DFT results

MgCd2Se3 [Imm2], n-type carriers by r2SCAN + spin-orbit coupling → Seebeck coefficient (1e+18 cm⁻³ doping, 900 K) -401 uV/K, Seebeck coefficient (1e+19 cm⁻³ doping, 900 K) -212 uV/K, Seebeck coefficient (1e+20 cm⁻³ doping, 900 K) -75 uV/K
Bi4SnTe7 [P-3m1], holes by r2SCAN + spin-orbit coupling (remark: The undoped crystal's own electrons and holes change the coefficient by 10 μV/K or more up to 10¹⁹ per cm³ at 300 K, up to 10²⁰ at 600 K and up to 10²⁰ at 900 K, and the second set's often at heavier doping and lower temperature too. Those values, of which some even have their sign reversed, hang on the gap, and on giving electrons and holes the same relaxation time. r2SCAN usually makes a gap too narrow. HSE06 gives these bands a gap of 0.06 eV) → Seebeck coefficient (1e+21 cm⁻³ doping, 900 K) 72 uV/K
CaPb3 [Pm-3m], holes by HSE06 + spin-orbit coupling → Seebeck coefficient (1e+18 cm⁻³ doping, 900 K) -27 uV/K, Seebeck coefficient (1e+19 cm⁻³ doping, 900 K) -27 uV/K, Seebeck coefficient (1e+20 cm⁻³ doping, 900 K) -24 uV/K, Seebeck coefficient (1e+21 cm⁻³ doping, 900 K) 10 uV/K
Mg(H2PO4)2·2H2O [P2_1/c], positive charge carriers (holes) by HSE06 + spin-orbit coupling (remark: The holes are so heavy that they may hop rather than move in bands, which the calculation assumes) → Seebeck coefficient (1e+18 cm⁻³ doping, 900 K) 842 uV/K, Seebeck coefficient (1e+19 cm⁻³ doping, 900 K) 643 uV/K, Seebeck coefficient (1e+20 cm⁻³ doping, 900 K) 445 uV/K, Seebeck coefficient (1e+21 cm⁻³ doping, 900 K) 243 uV/K
CaAl2O4-II, n-type carriers by r2SCAN + spin-orbit coupling → Seebeck coefficient (1e+18 cm⁻³ doping, 900 K) -530 uV/K, Seebeck coefficient (1e+19 cm⁻³ doping, 900 K) -334 uV/K, Seebeck coefficient (1e+20 cm⁻³ doping, 900 K) -154 uV/K
RbMgBO3 [P213], electrons by r2SCAN + spin-orbit coupling → Seebeck coefficient (1e+18 cm⁻³ doping, 900 K) -550 uV/K, Seebeck coefficient (1e+19 cm⁻³ doping, 900 K) -354 uV/K, Seebeck coefficient (1e+20 cm⁻³ doping, 900 K) -169 uV/K
BaSr(O2)2 [C2/m], positive charge carriers (holes) by r2SCAN + spin-orbit coupling → Seebeck coefficient (1e+18 cm⁻³ doping, 900 K) 888 uV/K, Seebeck coefficient (1e+19 cm⁻³ doping, 900 K) 690 uV/K, Seebeck coefficient (1e+20 cm⁻³ doping, 900 K) 492 uV/K, Seebeck coefficient (1e+21 cm⁻³ doping, 900 K) 299 uV/K
witherite (BaCO3) [Pnma], electrons by HSE06 + spin-orbit coupling → Seebeck coefficient (1e+18 cm⁻³ doping, 900 K) -626 uV/K, Seebeck coefficient (1e+19 cm⁻³ doping, 900 K) -428 uV/K, Seebeck coefficient (1e+20 cm⁻³ doping, 900 K) -236 uV/K, Seebeck coefficient (1e+21 cm⁻³ doping, 900 K) -82 uV/K
Cu2O3 [Fdd2], electrons by r2SCAN + spin-orbit coupling (remark: The undoped crystal's own electrons and holes change the coefficient by 10 μV/K or more up to 10¹⁸ per cm³ at 300 K, up to 10²⁰ at 600 K and up to 10²⁰ at 900 K, and the second set's often at heavier doping and lower temperature too. Those values hang on the gap, and on giving electrons and holes the same relaxation time. r2SCAN usually makes a gap too narrow. HSE06 gives these bands a gap of 1.52 eV) → Seebeck coefficient (1e+18 cm⁻³ doping, 900 K) -237 uV/K, Seebeck coefficient (1e+19 cm⁻³ doping, 900 K) -238 uV/K, Seebeck coefficient (1e+20 cm⁻³ doping, 900 K) -243 uV/K, Seebeck coefficient (1e+21 cm⁻³ doping, 900 K) -163 uV/K
LiGaCl4 [P2_1/c], positive charge carriers (holes) by r2SCAN + spin-orbit coupling (remark: The holes are so heavy that they may hop rather than move in bands, which the calculation assumes) → Seebeck coefficient (1e+18 cm⁻³ doping, 900 K) 850 uV/K, Seebeck coefficient (1e+19 cm⁻³ doping, 900 K) 651 uV/K, Seebeck coefficient (1e+20 cm⁻³ doping, 900 K) 453 uV/K, Seebeck coefficient (1e+21 cm⁻³ doping, 900 K) 255 uV/K
Ca3Ga5 [Cmcm], positive charge carriers (holes) by r2SCAN + spin-orbit coupling (remark: The undoped crystal's own electrons and holes change the coefficient by 10 μV/K or more up to 10²¹ per cm³ at 300 K, up to 10²¹ at 600 K and up to 10²¹ at 900 K, and the second set's often at heavier doping and lower temperature too. Those values hang on the overlap, and on giving electrons and holes the same relaxation time. r2SCAN can close a real gap. HSE06 gives these bands no gap) → Seebeck coefficient (1e+18 cm⁻³ doping, 900 K) 20 uV/K, Seebeck coefficient (1e+19 cm⁻³ doping, 900 K) 20 uV/K, Seebeck coefficient (1e+20 cm⁻³ doping, 900 K) 20 uV/K, Seebeck coefficient (1e+21 cm⁻³ doping, 900 K) 17 uV/K
Zn5TeSe4 [I-4m2], positive charge carriers (holes) by HSE06 + spin-orbit coupling → Seebeck coefficient (1e+18 cm⁻³ doping, 900 K) 666 uV/K, Seebeck coefficient (1e+19 cm⁻³ doping, 900 K) 469 uV/K, Seebeck coefficient (1e+20 cm⁻³ doping, 900 K) 285 uV/K, Seebeck coefficient (1e+21 cm⁻³ doping, 900 K) 125 uV/K